Computed values

compound & space group & functional & result \\
\hline
triclinic Cd$_{2}$SSe$_{4}$TeZn$_{4}$ & P1, #1 & PET-MAD-S 1.6 (machine-learned potential) & unit cell volume (Z = 1) 299.9 Å³ \\
monoclinic Be$_{2}$CrF$_{6}$ (beryllium chromium fluoride) & P2$_{1}$/c, #14 & r2SCAN+U+rVV10 & unit cell volume 221.8 Å³; number of atoms in the cell 18 \\
Pt3Al & Cmmm & r2SCAN & unit cell volume 119.2 Å³; number of atoms in the cell 8 \\
CsNbO3 & P4mm & WC & unit cell volume (Z = 1) 87.86 Å³ \\